Simulation summary

Crystal, Space group, Method, Maximum absolute local magnetic moment on V (atomic-sphere integration) [μ_B]
Ba2V3HP6O22, P-1, HSE06, 1.54